When PbZnSeTe (#160) is calculated with DFT-LDA, the volume of the conventional unit cell (hexagonal axes) is 373.0 Å³ and the number of formula units Z is 3.

When CrSBr (#59) is calculated with DFT-LDA, the volume of the unit cell (Z = 2) is 125.4 Å³.

When FeCoIr3 (#160) is calculated with r2SCAN meta-GGA, the unit-cell volume (hexagonal axes) is 199.3 Å³ and the number of formula units Z is 3.

When LuCo4As2 (#136) is calculated with r2SCAN meta-GGA, the unit cell volume (14 atoms) is 192.6 Å³.

When HfTiN2 (#59) is calculated with r2SCAN meta-GGA, the unit cell volume is 85.18 Å³ and the number of formula units Z is 2.

When C13H16O3 (P21) is calculated with r2SCAN+rVV10, the volume of the unit cell is 535.7 Å³ and the number of atoms in the cell is 64.

We ran r2SCAN meta-GGA on In3AlGa2As3Sb3 (#157) and found that its conventional cell volume (Z = 1) is 345.2 Å³ and its volume per atom is 28.77 Å³.

When CdGeAs2 (#115) is calculated with PET-OMat-S (machine-learned potential), the cell volume V (Z = 1) is 106.5 Å³.

When BaPd2Ge (#166) is calculated with r2SCAN meta-GGA, the unit cell volume (hexagonal axes, 12 atoms) is 282.0 Å³.

When AcNi5 (#191) is calculated with r2SCAN meta-GGA, the unit-cell volume (6 atoms) is 87.42 Å³.

When ordered WS0.5Se1.5 (#26) is calculated with PBE+D3(BJ), the volume of the unit cell (12 atoms) is 231.4 Å³.

We ran optB88-vdW on MoIrSi (#216) and found that its unit cell volume (Z = 4) is 202.5 Å³.

When NaNiO2 (Pmmn) is calculated with r2SCAN meta-GGA, the unit-cell volume is 78.56 Å³ and the number of atoms in the cell is 8.

We ran r2SCAN meta-GGA on Ba3RuP3 (#2) and found that its conventional cell volume (Z = 8) is 1601 Å³.

We ran DFT-LDA on Nb3Pd (#65) and found that its unit cell volume is 129.7 Å³ and its number of atoms in the cell is 8.

We ran SG4 on WAl2Cu (#123) and found that its cell volume is 56.32 Å³ and its number of formula units Z is 1.

When CoNiAl2 (#225) is calculated with EAM (force field), the conventional cell volume (16 atoms) is 211.0 Å³ and the volume per atom is 13.19 Å³.

When Sc2Rh5CuSi2 (P4/mbm) is calculated with r2SCAN meta-GGA, the unit cell volume is 294.2 Å³, the number of formula units Z is 2 and the volume per atom is 14.71 Å³.

When BaAlGaO3F2 (#190) is calculated with SevenNet-l3i5 (machine-learned potential), the unit cell volume is 218.2 Å³ and the number of atoms in the cell is 16.

We ran r2SCAN meta-GGA on CoPS (#29) and found that its conventional cell volume (12 atoms) is 157.8 Å³.

When TiPH (#216) is calculated with rVV10, the conventional cell volume (12 atoms) is 173.8 Å³.

We ran r2SCAN meta-GGA on Rb2CdO2 (#14) and found that its unit-cell volume is 847.6 Å³ and its number of atoms in the cell is 40.

We ran r2SCANh on LaNiO2 (P4/mmm) and found that its volume of the conventional unit cell is 52.48 Å³ and its number of atoms in the cell is 4.

We ran GGA-PBE on TaTc (#221) and found that its unit cell volume (2 atoms) is 32.32 Å³.

When Sr6V9O2S22 (#2) is calculated with r2SCAN meta-GGA, the unit cell volume (Z = 2) is 1608 Å³.

We ran DFT-LDA on KYTe2 (R3m) and found that its cell volume (hexagonal axes, Z = 3) is 398.3 Å³.

When Ir2Cu2Rh (#12) is calculated with GGA-PBEsol (remark: doubtful: it relaxed to a cell whose proportions differ from the given one's by over 8%), the conventional cell volume is 130.8 Å³ and the number of atoms in the cell is 10.

We ran PET-MAD-S 1.6 (machine-learned potential) on Ti4GaGe (#187) and found that its unit cell volume is 94.86 Å³ and its number of formula units Z is 1.

When HfZrSe2Te2 (#6) is calculated with PBE+D3(BJ), the cell volume is 158.9 Å³, the number of formula units Z is 1 and the volume per atom is 26.49 Å³.

When In2AlGaO4 (C2) is calculated with GGA-PBEsol, the cell volume V is 264.0 Å³, the number of atoms in the cell is 16 and the volume per atom is 16.50 Å³.

We ran r2SCAN meta-GGA on LaPtPO (#129) and found that its cell volume V is 144.6 Å³, its number of atoms in the cell is 8 and its volume per atom is 18.08 Å³.

We ran r2SCAN+U on PbNi7Ta16O48 (P-1) and found that its unit-cell volume (72 atoms) is 835.9 Å³.